r2SCAN+rVV10 gives emplectite (BiCuS2) a conventional cell volume (Z = 4) of 345.3 Å³.

GGA-PBE gives Li2TaPO6 (R3, No. 146) a conventional cell volume (hexagonal axes, Z = 3) of 272.9 Å³.

GGA-PBE predicts that Li5OBr3 (Cmmm, No. 65) has a conventional cell volume of 334.4 Å³, a number of atoms in the cell of 18 and a volume per atom of 18.58 Å³.

PW91 gives LiLaAg2 (P4/mmm, No. 123) a conventional cell volume (Z = 1) of 94.36 Å³.

SevenNet-l3i5 (machine-learned potential) gives LiMg14FeO16 (P4/mmm) a conventional cell volume of 308.3 Å³ and a number of atoms in the cell of 32.

revPBE gives WMoC (P3m1) a conventional cell volume (Z = 1) of 38.25 Å³.

OFR2 gives BaInZnGa2 (F222, No. 22) a conventional cell volume of 457.6 Å³, a number of formula units Z of 4 and a volume per atom of 22.88 Å³.

PET-OMat-S (machine-learned potential) gives La2Li3AlGe4 (P-4m2, No. 115) a conventional cell volume of 196.2 Å³ and a number of atoms in the cell of 10.

r²SCAN gives TiTcB4 (Immm, No. 71) a conventional cell volume of 101.4 Å³ and a number of atoms in the cell of 12.

r2SCAN+rVV10 gives rock-salt lutetium bismuthide (Fm-3m, No. 225) a conventional cell volume of 234.6 Å³, a number of formula units Z of 4 and a volume per atom of 29.33 Å³.

GGA-PBEsol gives SrCoNi4 (P-6m2, No. 187) a conventional cell volume (6 atoms) of 83.40 Å³.

HSE06+D3 gives BaCdSbF (P4/nmm, No. 129) a conventional cell volume (Z = 2) of 196.6 Å³.

GGA-PBEsol gives ordered Sr0.5Ca0.5TaO3 (I-42m, No. 121) a conventional cell volume of 252.5 Å³ and a number of atoms in the cell of 20.

HSE predicts that CdHg5Se6 (P31m, No. 157) has a conventional cell volume of 353.4 Å³ and a number of formula units Z of 1.

SevenNet-l3i5 (machine-learned potential) gives Sc2MgZnAl2O8 (Imm2) a conventional cell volume of 307.9 Å³ and a number of atoms in the cell of 28.

r2SCAN+U gives tetragonal Pr2NiO4 (I4/mmm, No. 139) a conventional cell volume of 184.4 Å³ and a number of atoms in the cell of 14.